First-principles data

GGA-PBE run on LiZrSi (Pnma) finished: total spin moment = 0.00 μB/formula unit
GGA-PBE run on ThCr2Si2-type BaRu2As2 finished: total spin moment per formula unit = 0.00 μB
r2SCAN meta-GGA run on orthorhombic BiV3O9 (C2221) finished: magnetic moment = 0.00 μB/formula unit
GGA-PBE run on LiZn2AlS4 (Pmn21) finished: net moment = 0.00 μB/formula unit